Within SevenNet-l3i5 (machine-learned potential), cubic Ca4Sc6O13 (I-43m, cubic) is found to have a unit-cell volume (46 atoms) of 848.6 Å³.
Within MACE-MPA-0+D3(BJ) (machine-learned potential), monoclinic Ti2Pt2S7Te (Cm, monoclinic) is found to have a unit-cell volume of 470.0 Å³, a number of formula units Z of 2 and a volume per atom of 19.59 Å³.
Within PBE+U, monoclinic Na3BiFe2O6 (C2/m, monoclinic) is found to have a unit-cell volume (24 atoms) of 300.5 Å³.
triclinic RbTlS4 (P1, triclinic) was studied in r²SCAN+rVV10, where its unit-cell volume (6 atoms) equals 170.6 Å³ and its volume per atom equals 28.43 Å³.
Within DFT (PBE), orthorhombic HfTi2N3 (Immm, orthorhombic) is found to have a unit-cell volume of 124.6 Å³ and a number of atoms in the cell of 12.
elpasolite Rb2KAlF6 was studied in DFT (PBE), where its unit-cell volume (40 atoms) equals 688.0 Å³.
Within SCAN+rVV10, tetragonal TiNb2Mo5 (I4/mmm, tetragonal) is found to have a unit-cell volume (16 atoms) of 255.4 Å³.
Within MACE-MPA-0 (machine-learned potential), monoclinic Pb2SO4F2 (C2/c, monoclinic) is found to have a unit-cell volume (36 atoms) of 548.5 Å³.
Within DFT (PBE), orthorhombic ordered Sn0.5Ge0.5 (Pmma, orthorhombic) is found to have a unit-cell volume of 119.9 Å³ and a number of atoms in the cell of 4.
Within DFT-LDA, anti-Th3P4-type La4Bi3 is found to have a unit-cell volume (28 atoms) of 899.1 Å³.
Within PET-OMat-S (machine-learned potential), AlB2-type ScB2 is found to have a unit-cell volume (3 atoms) of 30.18 Å³.
Within r²SCAN+D3(BJ), monoclinic SbGaSe2Te (C2/m, monoclinic) is found to have a unit-cell volume of 523.8 Å³ and a number of atoms in the cell of 20.
orthorhombic TiNb2Mo3 (Cmm2, orthorhombic) was studied in PET-MAD-S 1.6 (machine-learned potential), where its unit-cell volume equals 200.4 Å³ and its number of formula units Z equals 2.
monoclinic CsBeP (C2/m, monoclinic) was studied in r²SCAN+rVV10, where its unit-cell volume (Z = 4) equals 319.8 Å³ and its volume per atom equals 26.65 Å³.
Within SevenNet-0 (machine-learned potential), rutile ZnF2 (P42/mnm, tetragonal) is found to have a unit-cell volume (6 atoms) of 73.37 Å³.
tetragonal V8Zn (I4/mmm, tetragonal) was studied in DFT (PBEsol), where its unit-cell volume (18 atoms) equals 234.9 Å³ and its volume per atom equals 13.05 Å³.